{"formula": "Ag₂Au₃Ge", "sg": "P2₁/m", "xc": "r2SCAN meta-GGA", "states at Fermi level with spin-orbit coupling [per eV per atom]": 0.24}